DFT results

compound & space group & functional & calculated band gap [eV] \\
\hline
LiAlSi & F-43m & B3LYP & 1.51 \\